Simulation summary

| Formula | Space group | System | observed | Functional | Remark | Result |
|---|---|---|---|---|---|---|
| La8Ir3Te4S | R-3m | - | - | r2SCAN+rVV10 | - | D(EF) with spin-orbit interaction 0.75 per eV per atom |
| B2S3 | Cc, #9 | - | B2S3 (phase not stated): density 1.93 g/cm³ | r²SCAN | - | shear modulus G 73.9 GPa; Young's modulus E 172 GPa; Poisson's ratio ν 0.17; mass density 2.75 g/cm³; bulk modulus 83.3 GPa; universal anisotropy factor AU 0.23 |
| Ta2Ti | P63/mmc | - | - | PBEsol | doubtful: the cell and its end members may not have kept one structure | alloy formation energy referenced to the P6/mmm phases of titanium and tantalum 0.462 meV/atom |
| BiSI | P21/m, #11 | on the lattice of BiSBr | - | HSE06+D3 | - | lowest ω_opt(Γ) (< 0 if imaginary) 46.78 cm-1 |
| LiRhTiO4 | Imma, #74 | - | - | r²SCAN | - | heat of formation -2.3 eV/atom |
| CaSnN2 | R-3m, #166 | - | - | MS0 | - | cell volume per atom 13 A^3/atom |
| CS2 | P42/mnm | - | - | HSE06+D3 | - | cell volume per atom 31 A^3/atom |
| Mg8AuGa2 | Immm, #71 | - | - | r²SCAN | - | EFG Vzz (Ga) -2.33 ×10²¹ V/m²; gallium electric field gradient (EFG) asymmetry parameter 0.67; magnitude of e²qQ/h at the Ga site 9.63 MHz; frequency of the uppermost Ga NQR line 5.16 MHz |
| Y2AgZnAs2O2 | P-4m2, #115 | - | - | r²SCAN | - | Y 4d partial density of states at the Fermi level per eV per Y atom 0.057; Ag 4d partial density of states at the Fermi level per eV per Ag atom 0.12; Zn 3d partial density of states at the Fermi level per eV per Zn atom 0.014; As 4s partial density of states at the Fermi level per eV per As atom 0.010; As 4p partial density of states at the Fermi level per eV per As atom 0.53; O 2p partial density of states at the Fermi level per eV per O atom 0.019 |
| ScHf2Al3 | Imma, #74 | - | - | r²SCAN | - | number of electrons in occupied 3d states per Sc atom 1.9; occupied Sc 3d band centre relative to EF -1.66 eV; number of electrons in occupied 5d states per Hf atom 3.2; occupied Hf 5d band centre relative to EF -1.97 eV; number of electrons in occupied 3p states per Al atom 2.3; occupied Al 3p band centre relative to EF -2.86 eV |
| Mg2MoPt9 | P4/mmm | - | - | r²SCAN | - | heat of formation -0.5 eV/atom |
| Re4Si7 | Cm, #8 | electron carriers | - | r2SCAN + SOC | The undoped crystal's own electrons and holes change the coefficient by 10 μV/K or more up to 10²⁰ per cm³ at 300 K, up to 10²⁰ at 600 K and up to 10²⁰ at 900 K, and the second set's often at heavier doping and lower temperature too. Those values, of which some even have their sign reversed, hang on the overlap, and on giving electrons and holes the same relaxation time. HSE06 gives these bands a gap of 0.25 eV | 900 K Seebeck coefficient when doped to 1e+18 carriers per cubic centimeter -12 μV K⁻¹; 900 K Seebeck coefficient when doped to 1e+19 carriers per cubic centimeter -17 μV K⁻¹; 900 K Seebeck coefficient when doped to 1e+20 carriers per cubic centimeter -64 μV K⁻¹; 900 K Seebeck coefficient when doped to 1e+21 carriers per cubic centimeter -102 μV K⁻¹ |
| Ca2MgReN4 | Pmn21, #31 | - | - | r²SCAN | - | electron effective mass me* along the c direction 2.1 m_0; electron effective mass along [100] 2.6 m_0; electron m* (∥ b) 2.7 m_0 |
| C5H11NNiO7S | P21, #4 | - | - | r2SCAN+rVV10 | - | magnetization M 0.0 μB per atom |
| Ti5PdIn4 | P4/mmm, #123 | - | - | r²SCAN | - | average Ti Bader charge 0.96 e; average Pd Bader charge -1.39 e; average In Bader charge -0.86 e |
| La8AsTe4S3 | R-3m, #166 | neutral missing lanthanum atom (next to 3 S and 3 Te), 32-atom cell, from the pure elements | - | HSE06 | doubtful: it includes the strain energy of another functional's geometry | E_f 2.4 eV |
| Na3Tl3CrBr8 | C2/m | - | - | r2SCAN+U+rVV10 shifted to the HSE06 gap | - | refractive index in the long-wavelength limit 1.85; ε_inf 3.44; RI at 589 nm 1.90; birefringence in the long-wavelength limit 0.085; birefringence at a wavelength of 589 nm 0.092; reciprocal dispersive power 25 |
| Ti2VPt9 | P4/mmm | - | - | r2SCAN + SOC | - | spin magnetisation 0.11 T |
| MnHfSnO6 | P42nm, #102 | - | - | r2SCAN+U | - | number of electrons in occupied 5p states per Sn atom 0.8; DOS-weighted average of E − E_VBM over occupied Sn 5p states -4.32 eV; number of electrons in occupied 2p states per O atom 5.0; DOS-weighted average of E − E_VBM over occupied O 2p states -2.70 eV |
| InGa3N4 | Cm, #8 | indium vacancy migration, ion charge: 3, path: the easiest | - | HSE06 on a learned potential's paths | - | migration barrier Em 1.29 eV |
| CaIn2CrF6 | Pmmn, #59 | - | - | r2SCAN+U | - | magnetization M 0.0 μB per atom |
| TlAgCd6O8 | Fm-3m, #225 | - | - | r²SCAN | - | heat of formation -1.1 eV/atom |
| Ba4Nb2WO12 | R3m, #160 | - | - | r²SCAN | - | Ba-projected mean phonon frequency 105 cm-1; Nb-projected mean phonon frequency 254 cm-1; W-projected mean phonon frequency 185 cm-1; O-projected mean phonon frequency 402 cm-1 |
| Mg14CrAl | Amm2 | - | - | r²SCAN | - | Cr 3d partial density of states at the Fermi level per eV per Cr atom 0.41; Al 3p partial density of states at the Fermi level per eV per Al atom 0.40 |